Simulation summary

1. hexagonal-diamond Ge [P63/mmc]: PW91 conventional cell volume 96.47 Å³, number of atoms in the cell 4
2. Ag2MgSiO4 [I-4]: DFT-PBEsol cell volume (Z = 2) 205.3 Å³
3. MgCdRh8Zn4Si2 [I4/mmm]: HISS unit cell volume 428.6 Å³, number of formula units Z 2
4. HfZr3O8 [Pmm2]: DFT-PBEsol unit cell volume 132.2 Å³, number of formula units Z 1
5. BaSrHfZrO6 [Pmmm]: PBE+D3(BJ) unit cell volume (10 atoms) 144.6 Å³
6. AuAg6 [R-3m]: DFT-PBEsol unit cell volume (hexagonal axes, Z = 3) 352.3 Å³, volume per atom 16.77 Å³
7. InAl3PAs3 [R3m]: PET-OMAD-S (machine-learned potential) unit cell volume (hexagonal axes) 564.0 Å³, number of atoms in the cell 24, volume per atom 23.50 Å³
8. MgZn4S5 [R-3m]: DFT-PBEsol volume of the conventional unit cell (hexagonal axes, 30 atoms) 483.5 Å³, volume per atom 16.12 Å³
9. Cu [Fm-3m]: DFT-PBEsol unit cell volume 45.04 Å³, number of atoms in the cell 4, volume per atom 11.26 Å³
10. InB2P3 [P3m1]: rev-vdW-DF2 volume of the unit cell 95.20 Å³, number of formula units Z 1, volume per atom 15.87 Å³
11. tetragonal double perovskite Ba2YTaO6: DFT-PBEsol volume of the conventional unit cell (20 atoms) 296.2 Å³
12. FeSb3O7 [P21]: r2SCAN+rVV10 unit-cell volume 284.0 Å³, number of atoms in the cell 22, volume per atom 12.91 Å³
13. BiSbSTe2 [C2/m]: PBE+D3(BJ) volume of the conventional unit cell (Z = 4) 593.1 Å³
14. Na2GaAlSi2O8 [P21]: DFT (r2SCAN) unit-cell volume 721.3 Å³, number of formula units Z 4, volume per atom 12.88 Å³
15. Ag2ZnSnS2Te2 [Fmm2]: DFT (LDA) unit cell volume (32 atoms) 826.5 Å³, volume per atom 25.83 Å³
16. monoclinic Nb6C5 [C2/m]: DFT (r2SCAN) unit cell volume 268.9 Å³, number of formula units Z 2
17. CsLiCdSe2 [I-4m2]: hybrid DFT (HSE06) unit-cell volume 290.8 Å³, number of formula units Z 2, volume per atom 29.08 Å³
18. YbMgSi [Pnma]: DFT-PBE unit cell volume 263.6 Å³, number of atoms in the cell 12
19. Zn2InAlO5 [P63/mmc]: DFT (LDA) unit cell volume (Z = 2) 199.3 Å³
20. HgCd2ZnSe4 [I-4]: r2SCAN+rVV10 volume of the unit cell 430.2 Å³, number of formula units Z 2, volume per atom 26.89 Å³
21. TiTeSe [P21/m]: r2SCAN+D4 volume of the unit cell 153.5 Å³, number of atoms in the cell 6
22. Pd6Au2CdAg3 [I4mm]: TM conventional cell volume (Z = 2) 381.2 Å³
23. Hg2SeTe [Cm]: PET-OMat-S (machine-learned potential) unit cell volume 271.2 Å³, number of atoms in the cell 8
24. Sc2S3 [Fddd]: r2SCAN+D3(BJ) unit-cell volume 1673 Å³, number of atoms in the cell 80
25. Mg2Be2S3Te [Pmmm]: DFT-PBEsol unit cell volume 134.9 Å³, number of formula units Z 1
26. Ir6Al5Si [Cmmm]: HSEsol volume of the unit cell 313.3 Å³, number of formula units Z 2
27. Cd2TlAsTe [P3m1]: r2SCANh cell volume V (5 atoms) 150.1 Å³
28. CePdAs [P63/mmc]: DFT-PBEsol unit cell volume 123.1 Å³, number of formula units Z 2
29. InGaSb2N4 [Pm]: DFT (r2SCAN) conventional cell volume 132.3 Å³, number of atoms in the cell 8, volume per atom 16.54 Å³
30. Li3CoFeS4 [P1]: DFT (r2SCAN) cell volume V (9 atoms) 164.8 Å³
31. Y2NiAl8 [P4/mmm]: DFT (r2SCAN) unit-cell volume 196.6 Å³, number of formula units Z 1
32. RbBaTa2Nb3O9 [P4mm]: DFT (r2SCAN) unit cell volume (Z = 1) 212.0 Å³